orthorhombic AgScZr₂ (No. 25) / LDA / unit-cell volume: 80.63 Å³ / number of atoms in the cell: 4 / volume per atom: 20.16 Å³
1T-HfSe₂ / r2SCAN+D3(BJ) / conventional cell volume (Z = 1): 75.25 Å³
cubic F₆InPd₂Tl (No. 225) / r²SCAN / volume of the conventional unit cell: 624.0 Å³ / number of atoms in the cell: 40
tetragonal NZr₂ (No. 136) / OFR2 / volume of the conventional unit cell (Z = 2): 95.55 Å³
cubic CaMg₃Te₄ (No. 221) / optB88-vdW / volume of the conventional unit cell: 229.9 Å³ / number of atoms in the cell: 8
tetragonal FeOOs₂Ti₅ (No. 123) / r²SCAN / unit cell volume (Z = 1): 121.4 Å³
orthorhombic Co₂Si₇U₃ (No. 65) / r²SCAN / unit cell volume: 392.9 Å³ / number of formula units Z: 2
monoclinic Hf₂O₈SiSn (No. 3) / MS2 / volume of the unit cell: 129.1 Å³ / number of formula units Z: 1
triclinic CaCdCu₄Mg₄ (No. 2) / PET-OMat-S (machine-learned potential) / volume of the unit cell: 193.9 Å³ / number of formula units Z: 1
trigonal B₈Nb₅S₂ (No. 164) / r²SCAN / conventional cell volume (Z = 1): 169.7 Å³ / volume per atom: 11.31 Å³
orthorhombic BrCsF₂ (No. 58) / PBEsol / conventional cell volume (Z = 2): 218.7 Å³ / volume per atom: 27.34 Å³
monoclinic GaInSe₂Te (No. 8) / LDA / unit-cell volume (20 atoms): 539.5 Å³ / volume per atom: 26.98 Å³